At the GFN1-xTB (tight binding) level, InGa5N6 (P31m, No. 157) shows a unit cell volume of 162.6 Å³ and a number of atoms in the cell of 12.

At the r2SCAN+rVV10 level, ordered W0.75Mo0.25Se2 (P-6m2, No. 187) shows a unit cell volume (12 atoms) of 248.0 Å³.

According to r2SCAN+rVV10, TlZrPS5 (P-1, No. 2) has a unit cell volume (Z = 2) of 403.7 Å³.

At the r2SCAN+rVV10 level, zincospiroffite (Zn2Te3O8) shows a unit cell volume (52 atoms) of 748.3 Å³.

According to PBEsol, Sc3CoIn (P63/mmc, No. 194) has a unit cell volume (Z = 2) of 203.3 Å³.

At the PBE level, NbMnCoAl (F-43m) shows a unit cell volume of 209.8 Å³ and a number of formula units Z of 4.

At the r2SCAN+rVV10 level, C6H10N2S2 (C2/c) shows a unit cell volume (80 atoms) of 771.2 Å³.

According to PBEsol, Rb2PdP2 (Cmcm) has a unit cell volume of 560.0 Å³ and a number of formula units Z of 4.

According to r2SCAN, SrMg2V2O8 (I41cd) has a unit cell volume of 1264 Å³, a number of atoms in the cell of 104 and a volume per atom of 12.15 Å³.

According to r2SCAN, Ca2H(BH4)3 (P1, No. 1) has a unit cell volume (18 atoms) of 194.6 Å³.

At the PBEsol level, CaCd2Sb2 (C2/m, No. 12) shows a unit cell volume of 279.2 Å³ and a number of atoms in the cell of 10.

According to r2SCAN, MgNd2CoCd (P4/mmm, No. 123) (remark: doubtful: the cell isn't fully relaxed) has a unit cell volume (Z = 1) of 133.3 Å³ and a volume per atom of 26.65 Å³.